Rb2ScSe4Y (#10), -1.2% axial strain in the [001] direction | r2SCAN meta-GGA | atomic volume 29.0 A^3/atom
Sc4Ru3Si (P4/mmm), (110) surface, 4.6 Å film | HSE06 hybrid DFT | vacuum work function 4.25 eV
Al2EuGa2 (#139) | r2SCAN meta-GGA | dip position in the reflection spectrum 640 nm | R at the reflectance dip 50 %
Mn4Pd3Zn (#47) | r2SCAN meta-GGA | maximum local magnetic moment 4.06 μ_B | magnetization 0.00 T | unsigned degree of spin polarisation at EF 0.00 % | energy by which FM order is favored over the best competing order -95 meV per magnetic atom
Hf5Zr (#189) | r2SCAN meta-GGA | Vzz(Zr) 5.02 ×10²¹ V/m² | asymmetry parameter η of the Zr EFG tensor 0.00 | Zr NQCC (absolute value) 21.4 MHz | highest Zr NQR frequency 6.41 MHz
In4La2Pt3 (#62) | r2SCAN meta-GGA | Fermi-level DOS projected onto La 5d orbitals (per eV per La atom) 0.55 | Fermi-level DOS projected onto La 4f orbitals (per eV per La atom) 0.083 | Fermi-level DOS projected onto Pt 5d orbitals (per eV per Pt atom) 0.19 | Fermi-level DOS projected onto In 5s orbitals (per eV per In atom) 0.046 | Fermi-level DOS projected onto In 5p orbitals (per eV per In atom) 0.39
CuNi (#51), at the lattice parameters of CuPt | GGA-PBEsol | Poisson's ratio (Voigt–Reuss–Hill average) 0.277 | vL (polycrystal) 3.553 km s⁻¹ | shear sound speed (polycrystalline) 1.972 km s⁻¹ | elastic Debye temperature θD 276.4 K
La4Pd2Ag5 (P2/m) | r2SCAN+SOC | D(E) averaged from about 0.4 eV below to about 0.4 eV above EF 0.658 states/eV per atom
rock-salt lead(II) selenide (#225) | r2SCAN+rVV10 | ΔE_hull 0.0 meV atom⁻¹ | cohesive energy 3.57 eV per atom | ρ 8.21 g cm⁻³ | energy of formation including the spin-orbit interaction -0.563 eV per atom; vs experiment: cohesive energy 523 kJ/mol (heats of formation), density 8.1 g/cm³ (300 K), formation enthalpy -100.3 kJ/mol (single crystal, from cell data at 490-600 K, recalculated to 298.15 K, electrochemical cell)
Ir5MgNb4 (#123) | r2SCAN meta-GGA | maximum ρλ over the transport axes 12.3 ×10⁻¹⁶ Ω m²
Co2Fe (#65) | r2SCAN meta-GGA | interband imaginary permittivity ε″ at 3 eV 18 | interband imaginary permittivity ε″ at 5 eV 4.6
CsCaP (P4/nmm) | BEEF-vdW | atomic volume 35.9 A^3/atom
ordered Sn0.25Ge0.75Se0.875Te0.125 (#6) | r2SCAN+rVV10 | calculated maximum gap around the Fermi energy 0.920 eV | calculated highest occupied to lowest unoccupied eigenvalue gap 0.920 eV
Al3La2Ru (#194) | r2SCAN meta-GGA | interband imaginary permittivity ε″ at 0.5 eV 22 | interband imaginary permittivity ε″ at 0.75 eV 41 | interband imaginary permittivity ε″ at 1 eV 41 | interband imaginary permittivity ε″ at 1.25 eV 29 | interband imaginary permittivity ε″ at 1.5 eV 34 | interband imaginary permittivity ε″ at 2 eV 26
cotunnite-type calcium hydride, Fe incorporated on the Ca sublattice (FeCa) | HSE06 hybrid DFT (remark: further charges may be stable) | ε(0/1-) − Ev 2.41 eV | Ec − ε(0/1-) 1.65 eV
Ba2EuNbO6 (#225) | r2SCAN meta-GGA | n(Ba 5p) per atom summed over filled states 5.9 | centroid of the occupied Ba 5p PDOS (E_VBM = 0) -11.73 eV | n(Eu 5d) per atom summed over filled states 1.4 | centroid of the occupied Eu 5d PDOS (E_VBM = 0) -3.10 eV | n(Eu 4f) per atom summed over filled states 6.2 | centroid of the occupied Eu 4f PDOS (E_VBM = 0) -0.92 eV